First-principles data

Ca3InSbO7 (I4mm); HSE06 with spin-orbit coupling; spin splitting at the conduction edge in HSE06: 0.000 meV; band gap with spin-orbit coupling in HSE06: 2.44 eV; spin splitting at the valence edge in HSE06: 0.000 meV; Rashba coefficient of the valence edge in HSE06: 0.03 eV Å; Rashba coefficient of the conduction edge in HSE06: 0.0358 eV Å; excess of the least direct gap over the band gap with spin-orbit coupling in HSE06: 1.53 eV